DFT results

Task: estimate the PBE result for InLiMn₂O₄ (space group No. 25) (remark: another spin order may be lower).
Answer: magnetic moment 9.88 μB/formula unit

Task: estimate the PBE+D3(BJ) result for MoReTe₄ (space group No. 187) (remark: another spin order may be lower).
Answer: total magnetic moment per formula unit 0.54 μB